Formula & Space group & Method & B_0 [GPa] \\
\hline
monoclinic NiV2F12 & P21 & r²SCAN+U+rVV10 & 24 \\
tetragonal AgCuInGaTe4 & I-4 & r²SCAN+rVV10 & 51 \\
tetragonal Sc4CoZn3 & P4/mmm & r²SCAN & 86 \\
L-antimony(III) oxyfluoride & - & r²SCAN+rVV10 & 34 \\
tetragonal TaTiW2 & P42/mmc & PET-OMat-S (machine-learned potential) & 203 \\
trigonal MgYAlPb2 & P3m1 & HSE03 & 51 \\
tetragonal Sc4AsS3 & I4/mmm & r²SCAN & 101 \\
C9H8MnO8 & P-1 & r²SCAN+rVV10 & 36 \\
orthorhombic Zn3TeSe2 & I212121 & Stillinger-Weber (force field) & 86 \\
inverse spinel magnesium orthostannate & Imma & r²SCAN & 147 \\
rhombohedral YZrN2 & R-3m & r²SCAN & 216 \\
cubic LaYNi4 & F-43m & r²SCAN & 117 \\
MgRu2Zn & P4mm & r²SCAN & 134 \\
SrCo2In2 & I4/mmm & PBEsol & 85 \\
shandite-type Rh3Pb2S2 & - & r²SCAN & 96 \\
Fr2RbInF6 & Fm-3m & r²SCAN & 35 \\